First-principles data

## α-KHF₂
r²SCANh results
remark: the highest of several in any direction
longitudinal optical phonon frequency at the Γ point: 1694 cm⁻¹

## Ca12Al14O33 (space group I-4)
B3LYP results
remark: the highest of several in any direction
longitudinal optical phonon frequency at the Γ point: 921 cm⁻¹